First-principles data

| Crystal | Symmetry | Functional | Result |
|---|---|---|---|
| Ge4SeTe3 | C2/m | r2SCAN meta-GGA | unit cell volume 406.9 Å³; number of formula units Z 2; volume per atom 25.43 Å³ |
| scandium nickel phosphide (ScNi$_2$P$_2$) | I4/mmm | DFT-LDA | volume of the unit cell 124.8 Å³; number of atoms in the cell 10 |
| rock-salt YN | Fm-3m | vdW-DF2 | conventional cell volume (Z = 4) 124.5 Å³ |
| Cu$_3$NbSe$_3$Te | R3m | PET-OMAD-S+D3(BJ) (machine-learned potential) | cell volume V (hexagonal axes) 507.1 Å³; number of atoms in the cell 24 |